Computed values

Cs3InP2 (P-1) by r2SCAN+rVV10 -> band centre from the valence band top (filled shells, P 3p) -1.25 eV
trigonal LiHgPaCl6 (P-31c) by r2SCAN+rVV10 -> band centre from the valence band top (filled shells, Cl 3p) -3.03 eV
tetragonal Ba4ZrAs4 (P4_2/nmc) by r2SCAN+rVV10 -> band centre from the valence band top (filled shells, As 4p) -1.27 eV
NaGeVSe3 (P21/m) by r2SCAN+rVV10 -> band centre from the valence band top (filled shells, Se 4p) -3.20 eV
rhombohedral Pb3I4Br2 (R-3m) by r2SCAN+rVV10 -> band centre from the valence band top (filled shells, Br 4p) -2.12 eV
Ba2Bi2Se5 (Ima2) by r2SCAN+rVV10 -> band centre from the valence band top (filled shells, Se 4p) -1.89 eV
orthorhombic KLaMgS3 (Pnma) by r2SCAN+rVV10 -> band centre from the valence band top (filled shells, S 3p) -1.47 eV
monoclinic GeAsSe (C2/m) by r2SCAN+rVV10 -> band centre from the valence band top (filled shells, As 4p) -3.18 eV, electrons per atom (filled shells, Se 4p) 4.4, band centre from the valence band top (filled shells, Se 4p) -2.83 eV
rhombohedral Ba3LaBiS6 (R-3c) by r2SCAN+rVV10 -> band centre from the valence band top (filled shells, Bi 6s) -9.48 eV, electrons per atom (filled shells, Bi 6p) 2.2, electrons per atom (filled shells, S 3p) 5.1, band centre from the valence band top (filled shells, S 3p) -1.79 eV
orthorhombic SrGdCuTe3 (Cmcm) by r2SCAN+rVV10 -> band centre from the valence band top (filled shells, Te 5s) -10.99 eV, electrons per atom (filled shells, Te 5p) 4.9, band centre from the valence band top (filled shells, Te 5p) -2.57 eV
SmAsTe (Pnma) by r2SCAN+rVV10 -> band centre from the valence band top (filled shells, Te 5s) -11.14 eV, electrons per atom (filled shells, Te 5p) 4.4, band centre from the valence band top (filled shells, Te 5p) -2.67 eV
orthorhombic KTl4Cl5 (Immm) by r2SCAN+rVV10 -> band centre from the valence band top (filled shells, Cl 3p) -2.15 eV
monoclinic CsNpSnSe3 (P2_1/m) by r2SCAN+rVV10 -> band centre from the valence band top (filled shells, Sn 5s) -7.00 eV, electrons per atom (filled shells, Sn 5p) 2.0, electrons per atom (filled shells, Se 4p) 4.6, band centre from the valence band top (filled shells, Se 4p) -3.07 eV
orthorhombic BaLaCuTe2Se (Cmcm) by r2SCAN+rVV10 -> band centre from the valence band top (filled shells, Se 4p) -2.81 eV
orthorhombic KCuThSe2S (Cmcm) by r2SCAN+rVV10 -> band centre from the valence band top (filled shells, Th 5f) -1.37 eV, electrons per atom (filled shells, Se 4p) 4.7, band centre from the valence band top (filled shells, Se 4p) -2.00 eV, electrons per atom (filled shells, S 3p) 4.7, band centre from the valence band top (filled shells, S 3p) -2.89 eV
Cs2SbBr6Cl (Fm-3m) by r2SCAN+rVV10 -> band centre from the valence band top (filled shells, Br 4p) -2.26 eV, electrons per atom (filled shells, Cl 3p) 5.5, band centre from the valence band top (filled shells, Cl 3p) -1.22 eV